Calculated properties

According to r2SCAN meta-GGA, Co5Cu3Al7Si [R3m] has a bulk modulus K of 161 GPa.

At the DD-PBE0 level, BeZn3S2Se2 [Cmm2] (+1% biaxial strain in the (001) plane) shows a theoretical E_g of 3.36 eV.